{"formula": "tetragonal strontium tungsten oxide", "xc": "r2SCAN", "electron band mass [m_e]": 3.40}
{"formula": "C8H6BrN3O2", "sg": "P-1", "case": "at 4 GPa", "xc": "r²SCAN+D3(BJ)", "remark": "without LO-TO splitting", "highest optical phonon frequency at Γ [cm-1]": 3215}
{"formula": "CoLiBr4", "sg": "#82", "xc": "PET-OMat-S (machine-learned potential)", "bulk modulus [GPa]": 4}
{"formula": "ZnRu2Mo", "sg": "#225", "xc": "r2SCAN", "Mo 4d PDOS at E_F (states/eV/Mo atom)": 0.30, "Ru 4d PDOS at E_F (states/eV/Ru atom)": 0.16, "Zn 3d PDOS at E_F (states/eV/Zn atom)": 0.010}
{"formula": "Ag2CeSe3", "sg": "#11", "xc": "r²SCAN+rVV10", "mean Bader basin volume V_Bader of Ag [Å^3]": 20.0, "mean Bader basin volume V_Bader of Ce [Å^3]": 19.5, "mean Bader basin volume V_Bader of Se [Å^3]": 28.0}
{"formula": "melilite-type MgSr2Ge2O7", "case": "Ge 3d, reference: germanium, in space group 227", "xc": "r2SCAN", "core-level binding energy referenced to the VBM [eV]": 28.00, "binding energy shift ΔE_B [eV]": -1.36, "initial-state term of the binding energy shift ΔE_B [eV]": -2.76, "screening contribution to ΔE_B [eV]": 1.40}
{"formula": "Na4V2O7", "sg": "P212121", "xc": "HSE06", "calculated lowest direct bandgap [eV]": 5.32}
{"formula": "Si0.3333O0.6667 glass", "case": "substitutional vanadium on the Si site, average over sites", "xc": "HSE06", "remark": "this method missed its lab check; a learned potential made the glass; HSE06 spreads holes too much in silica", "vertical charge transition level above the VBM, charge +1 to 0 [eV]": 3.83, "E_C − E_t, vertical transition +1 → 0 [eV]": 3.66, "vertical charge transition level above the VBM, charge 0 to +1 [eV]": 1.28, "E_C − E_t, vertical transition 0 → +1 [eV]": 6.21, "vertical charge transition level above the VBM, charge 0 to -1 [eV]": 6.12, "E_C − E_t, vertical transition 0 → -1 [eV]": 1.37}
{"formula": "VCoNiZn", "sg": "P4mm", "xc": "r2SCAN", "ΔE_f [eV per atom]": -0.1}
{"formula": "CeLi2Cs2O4", "sg": "#12", "xc": "r2SCAN", "DOS effective mass m_d* of the conduction band [m_e]": 17, "electron effective density of states (Nc) at 300 K [per cm³]": 1.8e+21, "spacing of the two lowest CBs [eV]": 0.16, "hole effective mass m_p* [m_e]": 4.4, "m_dh* [m_e]": 7.9, "hole effective density of states (Nv) at 300 K [per cm³]": 5.5e+20}
{"formula": "Sc6Mg2BO", "sg": "#225", "xc": "SevenNet-0 (machine-learned potential)", "polycrystalline longitudinal sound velocity [km s⁻¹]": 6.216, "transverse sound velocity v_t of the polycrystalline aggregate [km s⁻¹]": 2.443, "elastic Debye temperature θ_D [K]": 304.7}
{"formula": "SnCuYTe3", "sg": "#62", "xc": "r²SCAN+rVV10", "first-neighbor distance r(Cu–Te) [Å]": 2.58, "first-neighbor distance r(Y–Te) [Å]": 3.02, "first-neighbor distance r(Sn–Te) [Å]": 3.19}
{"formula": "Ag4MgBa5", "sg": "#123", "xc": "r2SCAN", "shear elastic modulus [GPa]": 11.8, "E [GPa]": 30.2, "transverse contraction ratio": 0.28, "ρ [g/cc]": 5.35, "B [GPa]": 23.3, "universal anisotropy": 0.06}
{"formula": "CeLiSbO", "sg": "#129", "xc": "r2SCAN", "n(Ce 5d) per atom summed over filled states": 1.5, "Ce 5d-band center vs. E_F (occupied states) [eV]": -4.18, "n(Ce 4f) per atom summed over filled states": 1.1, "Ce 4f-band center vs. E_F (occupied states) [eV]": -1.16, "n(Sb 5s) per atom summed over filled states": 1.6, "Sb 5s-band center vs. E_F (occupied states) [eV]": -8.76}
{"formula": "ZnS (110) covered by Nb3Ge", "xc": "r²SCAN with HSE06 band edges", "remark": "this method failed its lab check", "n-type SBH [eV]": 1.41, "p-type SBH [eV]": 1.95}
{"formula": "palladium(II) metaarsenate", "sg": "#53", "xc": "r2SCAN", "electron Fröhlich coupling constant": 2.47, "polaron binding energy E_pol (electron) [meV]": 175, "electron polaron effective mass [m_e]": 4.1, "average energy of the polar longitudinal-optic modes [meV]": 69}
{"formula": "InMnZnS4", "sg": "#74", "xc": "r2SCAN", "remark": "without LO-TO splitting", "highest optical phonon frequency at Γ [cm-1]": 361}
{"formula": "Al2GaZnCa", "sg": "#107", "xc": "r2SCAN", "Ca 3d PDOS at E_F (states/eV/Ca atom)": 0.23, "Zn 3d PDOS at E_F (states/eV/Zn atom)": 0.008, "Ga 4s PDOS at E_F (states/eV/Ga atom)": 0.009, "Ga 4p PDOS at E_F (states/eV/Ga atom)": 0.17, "Al 3p PDOS at E_F (states/eV/Al atom)": 0.16}
{"formula": "ZrHf3S8", "sg": "#166", "case": "Nb_Zr", "xc": "r²SCAN+rVV10 with HSE06 band edges", "remark": "further charges may be stable", "0–0 transition energy for hole capture starting from charge state 0 [eV]": 1.09, "Franck–Condon shift for hole capture at charge 0 [eV]": 0.29, "mean energy of the phonons coupled to hole capture by a centre of charge 0 [meV]": 32, "lower limit on the Huang–Rhys factor for hole capture by a center of charge 0": 8.9, "classical energy barrier for hole capture by multiphonon emission at charge 0 [eV]": 0.56, "E_em (radiative h⁺ capture, initial charge 0) [eV]": 0.80}
{"formula": "Ag4MgSc", "sg": "#12", "xc": "r2SCAN", "width of the hyperbolic region [eV]": 0.00, "average imaginary part of the interband relative permittivity (800–2500 nm)": 25}
{"formula": "Pd6GeBi", "sg": "#123", "xc": "r2SCAN", "magnitude of C_Q(Bi) [MHz]": 139, "highest zero-field quadrupole resonance frequency of the Bi nuclei [MHz]": 23.1}
{"formula": "Pb2Sn2S3Te", "sg": "Amm2", "xc": "rVV10", "average volume per atom [Å³/atom]": 28}
{"formula": "Fe2Pb3F12", "sg": "#2", "xc": "r²SCAN+U", "bulk-to-shear modulus ratio": 1.72, "longitudinal speed of sound [km s⁻¹]": 3.32, "shear sound velocity [km s⁻¹]": 1.90, "mean sound velocity v_m [km s⁻¹]": 2.11, "θ_Debye [K]": 260, "lower limit of lattice thermal conductivity [W m-1 K-1]": 0.68}
{"formula": "GaScO3", "sg": "#148", "xc": "r²SCAN shifted to the HSE06 gap", "n_⊥c (λ = 589 nm)": 2.01, "n_c(589 nm)": 1.96}